Simulation summary

[PET-OMAD-S (machine-learned potential)] CrB-type AlHf: min. optical phonon freq. at Γ (imag. as negative) = 103.8 1/cm, directionally averaged linear coefficient of thermal expansion (CTE) at 300 K = 10.73 ppm/K, average Grüneisen parameter at 300 K = 1.763, isobaric heat capacity at 300 K = 46.46 J/(mol K), S at 298.15 K = 62.20 J/(mol K)
[r2SCAN] Zn4Pt5Hf [No. 123]: energy above hull (E_hull) = 77 meV/atom, cohesive energy E_c = 4.76 eV per atom, D(E_F) = 0.39 per eV per atom, bare linear specific-heat coefficient γ_b = 9.1 mJ/(mol K²), ρ = 15.76 g/cm³, ΔH_f (incl. SOC) = -0.669 eV per atom
[r2SCAN] In2CuLa2 [No. 12]: energy above hull (E_hull) = 47 meV/atom, cohesive energy E_c = 3.80 eV per atom, D(E_F) = 0.87 per eV per atom, bare linear specific-heat coefficient γ_b = 10.25 mJ/(mol K²), ρ = 6.86 g/cm³
[r2SCAN] Fe4Zr4Si7 [No. 139]: lattice vibrational entropy at 50 K = 12 J/(mol K), lattice vibrational entropy at 100 K = 74 J/(mol K), lattice vibrational entropy at 200 K = 226 J/(mol K), lattice vibrational entropy at 298 K = 350 J/(mol K), lattice vibrational entropy at 600 K = 592 J/(mol K), lattice vibrational entropy at 1000 K = 780 J/(mol K)